Ti6Nb4CoPd (space group I4/mmm), +0.5% biaxial strain in the (110) plane | GGA-PBEsol | lowest zone-center optical phonon frequency (negative if imaginary): 73.12 1/cm
Pb₂(BO₃)Br (space group No. 150), F-for-O substitution (FO) | r2SCAN with HSE06 band edges (remark: further charges may be stable) | zero-phonon transition energy for hole capture by the q = -1 defect: 3.29 eV | relaxation energy for hole capture in charge state -1: 2.01 eV | free-to-bound emission peak (radiative hole capture, initial q = -1): 1.28 eV | free-to-bound emission linewidth at 300 K (hole capture in charge state -1): 0.83 eV
Ra₂PoF₈ (space group No. 44) | r2SCAN shifted to the HSE06 gap | energy at which direct absorption first reaches 1 per micrometre: 6.65 eV | computed absorption threshold measured from the band-gap energy: 0.19 eV | energy at which direct absorption first reaches 10 per micrometre: 6.67 eV | 589 nm absorption coefficient due to k-conserving transitions: 0.00 per μm | ideal solar cell efficiency η (thickness L = 0.5 μm, direct absorption): 0.0 %
O3-type NaCrO₂, absolute temperature 300 K | r2SCAN+U | lattice thermal conductivity: 25 W/mK | isotopically pure κph: 25 W/mK | lattice contribution to the thermal conductivity with 100 nm grains: 18 W/mK | thermal diffusivity of the lattice: 7.9 mm²/s | CV: 3.10 MJ/(m³ K) | heat-capacity-weighted relative anharmonic linewidth (% of phonon frequency): 0.99